DFT results

We ran DD-RSH-CAM on a N atom occupying an O lattice site in orthorhombic NaW2O5(AsO4) (space group P212121) (4a site at (0.1, 0.75, 0.2)) (remark: further charges may be stable) and found that its trap level E_t − E_v (+3/-1) is 2.81 eV and its trap depth E_c − E_t (+3/-1) is 1.88 eV.
We ran HSE on a H atom occupying an O site in GeO2 glass (site average) (remark: this method failed its lab check; a learned potential made the glass) and found that its trap level E_t − E_v (+1/0) is 3.80 eV, its trap depth E_c − E_t (+1/0) is 1.42 eV, its trap level E_t − E_v (0/-1) is 3.89 eV, its trap depth E_c − E_t (0/-1) is 1.33 eV, its trap level E_t − E_v (+1/-1) is 3.85 eV and its trap depth E_c − E_t (+1/-1) is 1.38 eV.
When a N atom occupying an O lattice site in strontianite (strontium carbonate) (4c (0.1, 0.25, 0.59)) is calculated with r2SCAN with HSE06 band edges (remark: further charges may be stable), the trap level E_t − E_v (0/-1) is 3.10 eV and the trap depth E_c − E_t (0/-1) is 3.34 eV.
We ran PBE0 on a C atom occupying an Al lattice site adjacent to an Al-site vacancy in alpha-alumina (space group R-3c) and found that its trap level E_t − E_v (+3/+2) is 0.58 eV, its trap level E_t − E_v (+2/+1) is 1.13 eV, its trap level E_t − E_v (+1/0) is 1.49 eV, its trap level E_t − E_v (0/-1) is 1.80 eV and its trap level E_t − E_v (-1/-2) is 2.10 eV.